Computed values

| formula | space group | theory | γ (r2SCAN) [mJ/(mol K²)] |
|---|---|---|---|
| Sc5As2Se4 | C2/m | r²SCAN with the coupling to phonons | 7.68 |
| BiSc3Se2 | C2/c | r²SCAN with the coupling to phonons | 12.72 |
| Ho3IrB7 | Cmcm | r²SCAN with the coupling to phonons | 6.87 |
| Tm2Ni2In | P4/mbm | r²SCAN with the coupling to phonons | 8.13 |
| TiTcB2 | Pnma | r²SCAN with the coupling to phonons | 5.43 |
| Ti2TaAlC2 | P63/mmc | r²SCAN with the coupling to phonons | 6.53 |
| ζ-Ta4C3 | - | r²SCAN with the coupling to phonons | 4.30 |